formula  symmetry  theory  result
monoclinic K2YAsO4  No. 10  MACE-MPA-0 (machine-learned potential)  unit cell volume (Z = 1) 124.8 Å³; volume per atom 15.60 Å³
hexagonal AgMo3Te3  No. 176  r2SCAN meta-GGA  conventional cell volume 366.7 Å³; number of formula units Z 2; volume per atom 26.19 Å³
tetragonal RuCo4Ni2  No. 107  DFT (PBEsol)  volume of the conventional unit cell 151.7 Å³; number of formula units Z 2
monoclinic ordered Ga2Se2.5S0.5  No. 8  DFT-LDA  volume of the conventional unit cell 507.9 Å³; number of atoms in the cell 20; volume per atom 25.39 Å³
Ba5P4  Cmce  r2SCAN+rVV10  unit cell volume 1162 Å³; number of atoms in the cell 36
cubic Pt3Au  No. 221  DFT (PBEsol)  conventional cell volume (Z = 1) 61.96 Å³
tetragonal AlSbO4 (aluminum antimonate)  No. 109  r2SCAN meta-GGA  cell volume V (24 atoms) 245.5 Å³
orthorhombic YThSi2  No. 51  r2SCAN meta-GGA  unit cell volume (Z = 2) 185.8 Å³; volume per atom 23.23 Å³
hexagonal Ba3SrRu2O9  No. 194  r2SCAN meta-GGA  cell volume 469.5 Å³; number of formula units Z 2
rhombohedral MgZnHf2O6  No. 146  MACE-MPA-0 (machine-learned potential)  cell volume (hexagonal axes) 354.0 Å³; number of formula units Z 3; volume per atom 11.80 Å³
hexagonal Mg2Al2O5  No. 194  r2SCAN meta-GGA  cell volume V 182.2 Å³; number of atoms in the cell 18; volume per atom 10.12 Å³
tetragonal CeFe4Al8  No. 139  r2SCAN meta-GGA  volume of the conventional unit cell (26 atoms) 385.8 Å³
cubic ZrNbMoCu  No. 216  DFT (PBEsol)  volume of the conventional unit cell (16 atoms) 264.0 Å³
monoclinic Ag2Sc2SSe3  No. 5  HSE06 hybrid DFT  volume of the unit cell 432.5 Å³; number of formula units Z 2
triclinic LuIn24Al7N32  No. 1  r2SCANh  unit cell volume (Z = 1) 910.7 Å³
wurtzite-derived Mg2SbN3  Cmc21  r2SCAN meta-GGA  cell volume 324.0 Å³; number of formula units Z 4
triclinic BaSiTe3  No. 2  r2SCANh  volume of the unit cell 374.1 Å³; number of atoms in the cell 10
orthorhombic SrCaY4O8  No. 38  SevenNet-l3i5 (machine-learned potential)  cell volume V 416.8 Å³; number of formula units Z 2; volume per atom 14.89 Å³
monoclinic AlAsSe4  No. 15  r2SCAN+rVV10  unit cell volume 696.2 Å³; number of atoms in the cell 24
cubic ScCoCuIn  No. 216  MACE-MPA-0 (machine-learned potential)  unit cell volume 252.0 Å³; number of atoms in the cell 16
chalcopyrite silver gallium sulfide  No. 122  BEEF-vdW  unit cell volume 362.0 Å³; number of formula units Z 4
Cr3Si-type Nb3Pt  -  DFT-LDA  unit cell volume (8 atoms) 132.6 Å³; volume per atom 16.57 Å³
triclinic ordered Hf2.5Ti1.5Ru  No. 1  PET-MAD-S 1.6 (machine-learned potential)  cell volume 185.7 Å³; number of atoms in the cell 10
Ga4BNP4  R3m  HSE06 hybrid DFT  cell volume V (hexagonal axes) 500.5 Å³; number of atoms in the cell 30